First-principles data

compound; symmetry; method; result
PbLuAuS3; No. 36; rev-vdW-DF2; net moment per formula unit 0.00 μB
YCoGa2; No. 62; r2SCAN; magnetic moment 0.00 μB per formula unit
AcAs; No. 221; r2SCAN+rVV10; magnetic moment per formula unit 0.00 μB
BaMo3Te3; P63/m; r2SCAN+rVV10; net moment 0.00 μB/formula unit